Computed values

[DFT (LDA)] monoclinic ordered CdS0.75Te0.25 [No. 8] (remark: doubtful: the gap is so narrow that the bands may be inverted): hole conductivity effective mass (directional harmonic mean) = 0.166 m0
[WC] monoclinic AlGa2P3 [No. 8], pressurized to 4 GPa: hole conductivity effective mass (directional harmonic mean) = 0.325 m0
[DFT-r2SCAN] orthorhombic La2Te3 [No. 70]: hole conductivity effective mass (directional harmonic mean) = 0.597 m0
[r2SCAN+rVV10] rhombohedral Li2TeBr6 [No. 148]: hole conductivity effective mass (directional harmonic mean) = 1.960 m0
[vdW-DF] triclinic NiSe6IBr [No. 1] (remark: doubtful): hole conductivity effective mass (directional harmonic mean) = 1.758 m0
[v2-sregTM] orthorhombic Zn3HgMgTe5 [No. 44]: hole conductivity effective mass (directional harmonic mean) = 0.250 m0
[MS-B86bl] tetragonal GaAg2BiS4 [No. 82]: hole conductivity effective mass (directional harmonic mean) = 0.763 m0
[rev-vdW-DF2] tetragonal AlB4N5 [No. 82]: hole conductivity effective mass (directional harmonic mean) = 0.605 m0